Calculations on melt-quenched amorphous Co78Nb15B7 with DFT-r2SCAN (remark: a learned potential made the glass) yield a harmonic cV at 500 K of 0.396 J g⁻¹ K⁻¹ and a harmonic cV at 600 K of 0.401 J g⁻¹ K⁻¹.